With r2SCAN meta-GGA, we obtain for YRu2RhC (space group P4/mmm) a V/N of 14.2 A^3/atom. With MS1, we obtain for Cs2VI3F (space group Immm) (+2% [010] uniaxial strain) a calculated band gap of 1.25 eV. With HSE06 hybrid DFT, we obtain for Cl on F's site in alpha-KHF2 (space group I4/mcm) a charge-state transition level (2+/0) referenced to the VBM of 1.92 eV and a charge-state transition level (2+/0) under the CBM of 7.48 eV. Calculations on LaN2 (space group C2/c) with r2SCAN meta-GGA yield a minimum over directions of the r2SCAN phonon-limited resistivity ρ at room temperature of 17.72 μΩ cm, a resistivity ratio of the least conductive to the most conductive direction at the r2SCAN level of 3.92, a r2SCAN electron-phonon resistivity at 77 K in the Ziman approximation of 3.40 μΩ cm, a phonon-limited (1/ρ)(dρ/dT) at room temperature of 0.393 % per K, a Drude relaxation time at room temperature (r2SCAN) of 8.2 fs and a Drude plasma frequency calculated with r2SCAN of 4.96 eV. With r2SCAN meta-GGA, we obtain for a (101) slab of ScAsS (space group Pnma) an E_surf of 0.92 J m-2. With r2SCAN meta-GGA, we obtain for AgCu2PS4 (space group Pmn21) (+0.8% [010] uniaxial strain) a lowest ω_opt(Γ) (< 0 if imaginary) of 39.57 cm-1, a direction-averaged optical dielectric constant of 7.824 and a n_∞ (orientational average) of 2.797. Calculations on YCuO3 (space group Pbcm) with r2SCAN+SOC (remark: The undoped crystal's own electrons and holes change the coefficient by 10 μV/K or more up to 10¹⁸ per cm³ at 900 K, and the second set's often at heavier doping and lower temperature too. Those values hang on the gap, and on giving electrons and holes the same relaxation time. r2SCAN usually makes a gap too narrow) yield an a-axis electrical conductivity per relaxation time σ/τ of the undoped material at 900 K of 0.0020 ×10¹⁸ per Ω m s, a σ_b/τ (undoped, 900 K) of 0.0024 ×10¹⁸ per Ω m s and an intrinsic c-axis conductivity per unit relaxation time (σ_c/τ) at T = 900 K of 0.011 ×10¹⁸ per Ω m s. With r2SCAN+SOC, we obtain for RaCrS2 (space group P4/nmm) a chromium orbital moment m_orb for S ∥ c of -0.024 μ_B. With r2SCAN+SOC, we obtain for n-type carriers in alpha-Sr3(PO4)2 (space group R-3m) a 600 K Seebeck coefficient when doped to 1e+18 carriers per cubic centimeter of -581 μV/K, a 600 K Seebeck coefficient when doped to 1e+19 carriers per cubic centimeter of -388 μV/K, a 600 K Seebeck coefficient when doped to 1e+20 carriers per cubic centimeter of -227 μV/K and a 600 K Seebeck coefficient when doped to 1e+21 carriers per cubic centimeter of -103 μV/K. With r2SCAN meta-GGA, we obtain for W_Zr in Zr2Ni2Au (space group P4/mbm) (substituted fraction x = 1/12) a ΔE_sub of 2.16 eV. Calculations on ScSbNi2O6 (space group R3) (-1.5% biaxial strain in the (11-20) plane, other dimensions held) with HSE06 hybrid DFT (remark: not the ground state) yield a lowest ω_opt(Γ) (< 0 if imaginary) of 186.2 cm-1. With HSE06 hybrid DFT, we obtain for CsRbSrF4 (space group I4mm) a calculated band gap of 7.54 eV. Calculations on ordered In0.25Ga0.75Te0.5Se0.5 (space group Cm) (-1% [010] uniaxial strain) with HSE06+D3 yield a longest Ga–X distance (X = first-shell neighbor) of 2.622 Å and an average Poisson strain of 0.115 %. Calculations on La3NiGa (space group C2/m) with r2SCAN meta-GGA yield an ε″ (interband, 3 eV) of 14 and an ε″ (interband, 5 eV) of 6.4. Calculations on a statistically disordered mixed crystal of (Sb0.75In0.25)2S3 (space group Pnma) with r2SCAN+rVV10 (remark: The cell didn't keep the structure that is given, since its atoms moved up to 1.0 Å from their sites, the atoms of one kind of site moved 0.91 Å together and it was strained by 12%, so its values are those of a distorted form) yield a mean Sb–S bond distance in the given structure of 2.79 Å and a mean In–S bond distance in the given structure of 2.69 Å. With PBEsol+SOC, we obtain for A15 V3Sb (space group Pm-3n) an electron–phonon coupling constant λ of 0.37, a percentage of the electron-phonon coupling constant λ from the three lowest branches of 18 %, a superconducting transition temperature of 0.20 K, a superconducting critical temperature T_c (anisotropic calculation) of 0.28 K, a McMillan T_c of 0.25 K and an Allen-Dynes superconducting critical temperature of 0.25 K. In the lab, V3Sb (Pm-3n) shows a superconducting temperature of 0.8 K (A15). Calculations on a (30-32) slab of V3Co3GaGe2 (space group P-62m) with r2SCAN meta-GGA yield a vacuum work function of 4.41 eV. Calculations on Na3Y3NpTe8 (space group R-3m) with r2SCAN+rVV10 shifted to the HSE06 gap yield a calculated onset energy in excess of the band gap E_g of 0.49 eV, an E_onset (direct absorption, α = 10/μm) of 1.93 eV, a linear absorption coefficient (direct transitions, 589 nm) of 11 per μm and an ideal PCE at 0.5 μm absorber thickness (direct transitions only) of 19.3 %. With DD-r2SCANH with spin-orbit coupling, we obtain for Ruddlesden-Popper Ba2ZrO4 a calculated band gap of 5.65 eV. With r2SCAN meta-GGA, we obtain for Sc8TiGa2 (space group C2/m) a Sc 3d orbital occupancy per atom of 1.8, an occupied Sc 3d band center relative to the Fermi level of -1.04 eV, a Ti 3d orbital occupancy per atom of 2.9, an occupied Ti 3d band center relative to the Fermi level of -0.87 eV, a Ga 4s orbital occupancy per atom of 1.3 and an occupied Ga 4s band center relative to the Fermi level of -6.37 eV. Calculations on KSr2NpCl8 (space group Pmmm) with r2SCAN+rVV10 yield a size of the spin moment per neptunium atom with spin-orbit interaction included of 3.62 μ_B and a net spin moment μ_S from a spin-orbit calculation of 3.88 μB per formula unit. Calculations on RbNa2Bi (space group Pmmn) with r2SCAN+rVV10 yield a conduction-band effective mass of 0.09 m0. With r2SCAN+rVV10, we obtain for Cs2KAu3As2 (space group R-3m) a m_h (∥ ab) of 1.2 m0 and a hole effective mass along the c axis of 0.67 m0. Calculations on Au(111) on AlN(10−10) with r2SCAN+rVV10 with HSE06 band edges yield an electron barrier height of 3.33 eV. With r2SCAN meta-GGA, we obtain for Na2ZrSe3 (space group C2/m) (temperature: 300 K) a κ_ph of 1.4 W/(m·K), a lattice thermal conductivity κ_l in the absence of isotopic disorder of 1.4 W/(m·K), a κ_ph with boundary scattering for 100 nm grains of 1.2 W/(m·K), a lattice thermal diffusivity α_L of 0.85 mm²/s, a heat capacity at constant volume (C_v) of 1.66 MJ/(m³ K) and a heat-capacity-weighted mean anharmonic linewidth relative to frequency (%) of 3.8. With r2SCAN+rVV10, we obtain for CsNiUS3 (space group Cmcm) a V/N of 25.1 A^3/atom. With r2SCAN meta-GGA, we obtain for AuRuO2 (space group Cmc21) a V/N of 12.4 A^3/atom. Calculations on Ni6Pd2Pt (space group P42/mnm) with r2SCAN meta-GGA yield a DOS at the Fermi level (SOC included) of 0.88 per eV per atom. Calculations on NaTl3VCl6 (space group R-3m) with r2SCAN+U+rVV10 shifted to the HSE06 gap yield a calculated onset energy in excess of the band gap E_g of 0.54 eV, an E_onset (direct absorption, α = 10/μm) of 5.41 eV, a linear absorption coefficient (direct transitions, 589 nm) of 0.00 per μm and an ideal PCE at 0.5 μm absorber thickness (direct transitions only) of 2.7 %. With r2SCAN meta-GGA, we obtain for V4WIr5 (space group P4/mmm) a bare conduction-electron plasma energy E_p of 6.48 eV, a lowest bare plasma energy over all polarisations of 5.73 eV, a lowest plasmon energy ħω_pl of 13.02 eV, an α_s (opaque sample) of 37 %, a visible transmittance T_vis at a film thickness of 10 nm of 11 % and a spectral extent of optical hyperbolicity of 0.00 eV. With r2SCAN meta-GGA, we obtain for BaRh(BO3)2 (space group R-3) a largest sphere-integrated spin magnetic moment of 0.50 μ_B. With r2SCAN+rVV10, we obtain for C22H30FeO4 (space group P-1) a hull distance of 149 meV atom⁻¹, a cohesion energy of 4.70 eV atom⁻¹ and a volumetric mass density of 1.43 g/cc.